BaMgZn2 (#62), (201) surface plane by DFT-r2SCAN -> E_surf 0.62 J/m²
Bi2Se3 (#12) by r²SCAN+rVV10 and r²SCAN -> electron–LO-phonon coupling constant αe 0.547, electron polaron binding energy Ep 9.0 meV, polaron effective mass m*p (electron) 0.19 m₀, average LO phonon energy 16 meV
Y3ZnN (#123) by DFT-HSE06 -> DOS near EF (about ±0.4 eV) 0.601 states/eV per atom
CsLiThS3 (#63) by r²SCAN+rVV10 -> cell volume per atom 28.1 Å³/atom
TlAsTe2 (#160) by r²SCAN+rVV10 -> effective hole mass parallel to the ab plane 0.52 m₀, mh* (∥ c) 0.40 m₀
Cs3Rb4NaCl8 (#166) by r²SCAN+rVV10 -> magnitude of the Na quadrupole coupling constant 0.336 MHz, maximum sodium nuclear quadrupole resonance (NQR) frequency 0.168 MHz
Ba2GeAs2 (P21/c), (010) surface, ending in Ba over Ba and 2 As by r²SCAN+rVV10 -> calculated surface electronic gap 0.68 eV
LiMnO4·3H2O (#186) by r²SCAN+rVV10 -> magnetic moment 0.00 μ_B/atom
KInBrCl (#99) by DFT-HSE06 -> calculated minimum direct energy gap 2.05 eV, calculated band gap with SOC 2.02 eV
Fe2CoAl2Ga2 (#69), -4.5% biaxial strain in the (001) plane by r²SCAN-L -> DOS near EF (about ±0.2 eV) 0.426 states/eV per atom
CoRh9Pt2 (#123) by DFT-r2SCAN -> number of electrons in occupied 3d states per Co atom 7.5, DOS-weighted average of E − EF over occupied Co 3d states -3.05 eV, number of electrons in occupied 4d states per Rh atom 8.2, DOS-weighted average of E − EF over occupied Rh 4d states -2.98 eV, number of electrons in occupied 5d states per Pt atom 8.8, DOS-weighted average of E − EF over occupied Pt 5d states -4.05 eV
MgO2 (#205), -3% biaxial strain in the (001) plane by GAM -> lowest optical phonon frequency at Γ (imaginary shown as negative) 219.7 1/cm